Calculated properties

[PET-OMat-S (machine-learned potential)] orthorhombic CoFePt2 (Pmmm): volume of the unit cell = 52.42 Å³, number of atoms in the cell = 4
[r2SCAN+rVV10] orthorhombic BiCoS3 (Pnma): volume of the conventional unit cell = 374.0 Å³, number of atoms in the cell = 20
[r2SCAN] triclinic BaF4O2U (P-1): unit cell volume = 123.6 Å³, number of formula units Z = 1
[PBEsol] tetragonal Au2Er (I4/mmm): volume of the unit cell = 118.0 Å³, number of formula units Z = 2
[PBEsol] monoclinic Ge3SSe2Y6 (C2/m): volume of the unit cell (24 atoms) = 564.3 Å³
[r2SCAN] MoZn5 (P-62m): cell volume V (Z = 1) = 85.24 Å³
[r2SCAN] TiSiO4 (F-43m): cell volume (24 atoms) = 492.4 Å³, volume per atom = 20.52 Å³
[r2SCAN] monoclinic Hf4InPd (P2/m): conventional cell volume (6 atoms) = 124.4 Å³
[PBEsol] V5Si3 (I4/mcm): unit cell volume = 405.1 Å³, number of formula units Z = 4
[r2SCAN] monoclinic Cl4F3KMo2 (C2): unit-cell volume = 421.2 Å³, number of formula units Z = 2
[r2SCAN] hexagonal Cu4Hf3Si2 (P-62m): volume of the unit cell = 134.5 Å³, number of atoms in the cell = 9
[vdW-DF2] monoclinic Br2CsFGe (P21/m): cell volume V = 325.4 Å³, number of formula units Z = 2
[CHGNet 0.3.0 (machine-learned potential)] quartz (O2Si) (P3221): volume of the unit cell = 123.9 Å³, number of formula units Z = 3
[r2SCAN] tetragonal Ag4AlZn3 (P4/mmm): unit cell volume = 125.4 Å³, number of atoms in the cell = 8
[r2SCAN+rVV10] monoclinic Al2CaO4 (P21/m): unit cell volume (Z = 2) = 143.6 Å³, volume per atom = 10.26 Å³
[r2SCAN] monoclinic Ba5La (P2/m): unit cell volume (12 atoms) = 719.2 Å³, volume per atom = 59.93 Å³
[LDA] Hf3InN4 (Pm-3m): conventional cell volume = 92.29 Å³, number of atoms in the cell = 8, volume per atom = 11.54 Å³
[r2SCAN] cubic Ba8Ca7MgMo8O48Sr8 (F-43m): cell volume V = 4547 Å³, number of formula units Z = 4
[r2SCAN] monoclinic CaCl6Li2Mg (C2/m): cell volume V (Z = 2) = 447.0 Å³
[r2SCAN+SOC] CdHg3S3Te (Pmn21): unit cell volume = 444.6 Å³, number of formula units Z = 2
[PBEsol] NbIrCuAl (P42/mmc): unit cell volume = 116.0 Å³, number of formula units Z = 2
[PBEsol] orthorhombic LaNaO6Ti2 (Amm2): unit cell volume = 231.1 Å³, number of atoms in the cell = 20, volume per atom = 11.56 Å³
[PBEsol] cubic IrMgTlZr (F-43m): cell volume (Z = 4) = 287.8 Å³
[PET-OMat-S (machine-learned potential)] Sn2Pb3Si3 (Cm): unit cell volume (16 atoms) = 509.2 Å³